First-principles data

When Cl₅Sb (P6₃/mmc) is calculated with hybrid DFT (HSE06), the least vertical distance from the electrons' band to the next, near its edge, in HSE06, up to 5 eV is 0.11 eV and the limited density-of-states mass of the electrons in HSE06 is 0.471 mₑ.
When AlAs₈In₇ (F-43m) is calculated with hybrid DFT (HSE06), the least vertical distance from the electrons' band to the next, near its edge, in HSE06, up to 5 eV is 0.88 eV.